r²SCAN gives HgBe5S3Se3 [P3m1] a unit cell volume of 209.8 Å³ and a number of formula units Z of 1.

PET-OMAD-S+D3(BJ) (machine-learned potential) predicts that Mg2Al2Te4Se [P-3m1] has a unit cell volume of 239.5 Å³ and a number of formula units Z of 1.

GGA-PBEsol predicts that CoPtCu2 [P4mm] has a unit cell volume of 48.65 Å³ and a number of atoms in the cell of 4.

GGA-PBEsol predicts that MnCoNi6 [P4/mmm] has a volume of the conventional unit cell (8 atoms) of 85.12 Å³.

r²SCAN+rVV10 predicts that HgSiS [P3m1] has a volume of the unit cell (Z = 1) of 69.71 Å³.

PET-MAD-S 1.6 (machine-learned potential) predicts that BaCaAg2P2 [P-3m1] has a unit-cell volume of 140.2 Å³ and a number of formula units Z of 1.

GGA-PBE gives α-Mg3Bi2 a cell volume V (Z = 1) of 144.8 Å³.

r²SCAN predicts that SnGe [F-43m] has a unit-cell volume of 230.2 Å³, a number of formula units Z of 4 and a volume per atom of 28.78 Å³.

r²SCAN gives Ta2MoC2 [P4/nmm] a unit-cell volume of 241.6 Å³, a number of atoms in the cell of 20 and a volume per atom of 12.08 Å³.

r²SCAN predicts that ScN [Fm-3m] has a cell volume V of 91.77 Å³ and a number of atoms in the cell of 8.

GGA-PBEsol gives Ti2CoAl3 [R-3m] a unit cell volume (hexagonal axes) of 259.9 Å³ and a number of atoms in the cell of 18.

r²SCAN gives Ni2B [I4/mcm] a volume of the conventional unit cell (Z = 4) of 102.4 Å³.

r²SCAN+rVV10 gives wolframite-type ScTaO4 a conventional cell volume (Z = 2) of 138.6 Å³.

GGA-PBEsol predicts that Hf2Pt3Si4 [P-3m1] has a conventional cell volume (9 atoms) of 159.7 Å³.

GGA-PBEsol gives Sn2Si5C [Cmm2] a unit cell volume (Z = 2) of 323.3 Å³ and a volume per atom of 20.20 Å³.

AM05 predicts that InGaAlSb3 [P3m1] has a unit cell volume (Z = 1) of 187.5 Å³.

HSE predicts that Cu2CdSiSTe3 [Cm] has a volume of the unit cell of 413.2 Å³ and a number of formula units Z of 2.

r²SCAN gives MgMnFe2C [P4/mmm] a cell volume V (5 atoms) of 61.10 Å³.

MS-B86bl gives MgTaSb [P4/nmm] a unit-cell volume of 127.2 Å³ and a number of atoms in the cell of 6.

r²SCAN predicts that LuV6S8 [P-3m1] has a unit cell volume of 260.2 Å³ and a number of formula units Z of 1.

PET-MAD-S 1.6 (machine-learned potential) predicts that ScGaMgO4 [R3m] has a volume of the unit cell (hexagonal axes) of 236.0 Å³, a number of formula units Z of 3 and a volume per atom of 11.24 Å³.

HISS predicts that Ga2Al2AsP2Sb [Cmm2] has a cell volume V of 363.5 Å³ and a number of formula units Z of 2.

PET-OMat-S (machine-learned potential) predicts that K2H4CoSe2O10 [P-1] has a volume of the unit cell (19 atoms) of 254.9 Å³.

HSE gives Sr3ZnGa8(SeO3)16 [P1] a conventional cell volume of 1053 Å³ and a number of formula units Z of 1.